{"compound": "Nb5PSi2", "space_group": "I4/mcm, tetragonal", "method": "DFT-r2SCAN", "ΔE_f [eV atom⁻¹]": -0.77}
{"compound": "FO3SbSe", "space_group": "P21/m, monoclinic", "system": "n-type conduction", "method": "r²SCAN + spin-orbit coupling", "maximum S²σ/τ at room temperature [×10¹⁰ W/(m K² s)]": 23, "maximum S²σ/τ at 600 K [×10¹⁰ W/(m K² s)]": 44, "maximum S²σ/τ at 900 K [×10¹⁰ W/(m K² s)]": 56}
{"compound": "AuGa", "space_group": "P63/mmc, hexagonal", "system": "(11-20) surface, slab thickness = 5.8 Å", "method": "r²SCAN+SOC", "remark": "doubtful: it includes the strain energy of another functional's geometry", "γ_surf [J/m^2]": 0.85}
{"compound": "NbSn2Ta4", "space_group": "R-3m, rhombohedral", "method": "DFT-r2SCAN", "unscreened Drude plasma energy [eV]": 3.39, "smallest eigenvalue of the unscreened plasma frequency tensor [eV]": 3.29, "lowest plasmon energy ħω_pl [eV]": 19.45, "opaque-surface solar absorptance α_sol [%]": 44, "T_vis of a 10 nm film [%]": 22, "hyperbolic bandwidth [eV]": 0.00}
{"compound": "Al7Zn3", "space_group": "C2/m, monoclinic", "method": "DFT-r2SCAN", "elastic constant C44 [GPa]": 33.9, "elastic constant C55 [GPa]": 33.5, "elastic constant C66 [GPa]": 34.2, "elastic constant C15 [GPa]": -0.2, "elastic constant C25 [GPa]": -0.1, "elastic constant C35 [GPa]": -1.2}
{"compound": "wurtzite ZnSe", "space_group": "P63mc", "system": "-2.25% uniaxial strain along [1-100], other dimensions held", "method": "DFT-HSE06", "mean distance to the closest neighbouring atom [Å]": 2.443, "minimum first-shell distance around Zn [Å]": 2.443, "first-shell Zn bond distance (max.) [Å]": 2.459}
{"compound": "CGd6Mg23", "space_group": "Fm-3m, cubic", "method": "DFT-r2SCAN", "normalized volume derivative of the magnetic moment, (V/M)(dM/dV)": 0.07, "bulk modulus under hydrostatic loading [GPa]": 42.1}
{"compound": "MoTa2W4", "space_group": "R-3m, rhombohedral", "system": "uniaxial strain ∥ [0001]: +1.6%", "method": "EAM (force field)", "cell volume per atom [Å3/atom]": 16.5}